Li$_{2}$NiC (space group P6/mmm) by r²SCAN+rVV10, from the Fermi surface -> mean plasma frequency 5.44 eV
Cs2Mo3P3 (space group P-6m2) by r²SCAN+rVV10, from the Fermi surface -> mean plasma frequency 1.61 eV
D022 tantalum trialuminide (space group I4/mmm) by r²SCAN, from the Fermi surface -> mean plasma frequency 1.88 eV
Y$_{3}$Os$_{2}$Ge$_{3}$ (space group Cmcm) by PBE, from the Fermi surface -> mean plasma frequency 2.05 eV
orthorhombic Sc2ZrReC4 (space group Immm, orthorhombic) by r²SCAN+rVV10, from the Fermi surface -> mean plasma frequency 3.74 eV
BaIr$_{2}$As$_{2}$ (space group I4/mmm) by r²SCAN+rVV10, from the Fermi surface -> mean plasma frequency 4.20 eV